DFT results

delafossite AlAgO₂ (R-3m, no. 166)
functional: DFT (LDA)
unit cell volume (hexagonal axes, 12 atoms): 127.7 Å³

InCuAuTi (F-43m, no. 216)
functional: DFT (r2SCAN)
unit cell volume: 265.5 Å³
number of atoms in the cell: 16
volume per atom: 16.59 Å³

CuPdAu7 (P-31m)
functional: PET-OMat-S (machine-learned potential)
unit cell volume (Z = 2): 306.6 Å³
volume per atom: 17.03 Å³

Ga₄N₃P (P3m1, no. 156)
functional: DFT (r2SCAN)
unit cell volume (Z = 1): 106.6 Å³